HgAl₂S₃ in #164
functional: DFT-r2SCAN
D_calc: 4.40 g/cm³
E_coh: 3.76 eV per atom
D(EF): 0.06 per eV per atom

YSc4Se6 in Cmcm
functional: DFT-r2SCAN
magnetization M: 0.00 μ_B/atom

SrAg₃Ga₉ in #2
functional: DFT-r2SCAN
a: 5.789 Å
b: 7.084 Å
length of lattice vector c: 7.093 Å

(11-20)-oriented ordered Ba₀.₈Ca₀.₂Te surface in #166, 4.8 Å thick
functional: DFT-r2SCAN
specific surface energy: 0.47 J m-2

SrCo₂Zn₃ in #191
functional: DFT-r2SCAN
real part ε1 of the complex permittivity for 633 nm light: -8.0
optical dielectric constant (imaginary part, 633 nm): 21

SiTeS in P21/c, at 300 K
functional: r2SCAN+rVV10
intragranular κ_lat along the a axis (grain size 100 nm): 0.76 W/m-K
lattice contribution to the thermal conductivity along b within one grain of size 100 nm: 1.3 W/m-K
single-grain lattice thermal conductivity κl (c axis, 100 nm grain): 2.4 W/m-K

ErMoO4Br in P-1
functional: r2SCAN shifted to the HSE06 gap
remark: 4f levels left out
threshold energy for direct absorption of 1 per micrometer: 3.87 eV
theoretical absorption onset energy minus bandgap: 0.88 eV
threshold energy for direct absorption of 10 per micrometer: 4.35 eV
linear absorption coefficient (direct transitions, 589 nm): 0.00 per μm
limiting efficiency of a 0.5-micrometre-thick solar cell based on the direct absorption spectrum: 0.5 %

Sn₃WO₆ in #11, gap: HSE06, wavelength: 193, period: 100, width: 30, height: 150
functional: r2SCAN with the gap of HSE06, with independent particles
thin-film refractive index (n) at λ = 193 nm: 2.34
optical constant k of the film at 193 nm: 1.18

RbCo5S8 in C2/m
functional: DFT-r2SCAN
density of states effective mass for electrons: 4.5 mₑ
300 K effective density of conduction-band states NC: 2.4e+20 cm^-3
energy separation to the next conduction band: 0.17 eV
effective hole mass: 1.7 mₑ
hole DOS mass mdh: 3.9 mₑ
Nv at room temperature: 1.9e+20 cm^-3

Sr₂CdPBi in #123
functional: AM05
mean atomic volume: 32.7 Å3/atom

HfVBr₆ in #162
functional: r2SCAN+U+rVV10
nearest-neighbour Hf–Br distance: 2.61 Å
nearest-neighbour V–Br distance: 2.63 Å

La₃Y₃ScSe₈ in #166
functional: r2SCAN+rVV10
shear modulus G: 38.6 GPa
modulus of elasticity: 98.0 GPa
Poisson ratio: 0.27
D_calc: 5.62 g/cm³
K: 70.9 GPa
universal anisotropy index A^U: 1.9

BaPd₂InGe in #129
functional: DFT-r2SCAN
⟨q_Bader⟩(Ba): 1.28 e
⟨q_Bader⟩(Pd): -0.72 e
⟨q_Bader⟩(In): 0.21 e
⟨q_Bader⟩(Ge): -0.04 e

Ca₂MgPt₃ in #166
functional: DFT-r2SCAN
bulk elastic modulus: 108 GPa

AgMn₂Br₆ in #162
functional: DFT-HSE06
theoretical Eg (one spin channel): 4.22 eV

Ag3SnP7 in P21/m
functional: DFT-r2SCAN
mean energy of the longitudinal polar phonons: 19 meV

Y₂Zn₆Sn₃ in #189
functional: DFT-r2SCAN
Y 4d projected DOS at the Fermi level (states/eV per Y atom): 0.49
Zn 3d projected DOS at the Fermi level (states/eV per Zn atom): 0.005
Sn 5s projected DOS at the Fermi level (states/eV per Sn atom): 0.014
Sn 5p projected DOS at the Fermi level (states/eV per Sn atom): 0.14

MoS2 in P63/mmc, In migration by the interstitial mechanism, bulk 2H, charge +1
functional: DFT-HSE06
remark: r2SCAN's barrier changed by -0.25 eV from the smaller supercell to the larger, so it may not be converged in the cell's size
migration barrier in the (0 0 1) plane: 1.38 eV

Mn3Co3Sb4Te2 in P-3m1
functional: DFT-r2SCAN
D_calc: 7.37 g/cm³
formation energy with respect to competing phases: 76 meV per atom
E_coh: 3.44 eV per atom
D(EF): 0.25 per eV per atom

TiNbGaAl in #47
functional: DFT-r2SCAN
E_f: -0.44 eV per atom

TiN(100) (Fm-3m)/Sb₂Te₃(0001) (R-3m)
functional: r2SCAN+rVV10
remark: this method failed a lab check: work of separation
W_sep: 0.607 J m-2

BaZr(BO3)2 in R-3c
functional: DFT-r2SCAN
magnitude of e²qQ/h at the Zr site: 3.04 MHz
highest nuclear quadrupole resonance frequency of zirconium: 0.911 MHz
zz component of the B electric-field-gradient tensor in its principal axis system: 2.71 ×10²¹ V/m²
(Vxx − Vyy)/Vzz at the B site: 0.00
magnitude of e²qQ/h at the B site: 2.66 MHz
highest nuclear quadrupole resonance frequency of boron: 1.33 MHz

BaSr₂Mg₂ in #127
functional: DFT-r2SCAN
σ_abs/V for a small spherical nanoparticle in water at λ = 400–700 nm: 36 μm²/μm³
σ_abs/V for a small spherical nanoparticle in water at λ = 700–1350 nm: 8.1 μm²/μm³

Cs₂CdTe₂ in #72, temp. 300 K
functional: r2SCAN+rVV10
phonon frequency below which 50% of the heat is carried for a grain size of 100 nm: 24 cm⁻¹
phonon frequency below which 90% of the heat is carried for a grain size of 100 nm: 61 cm⁻¹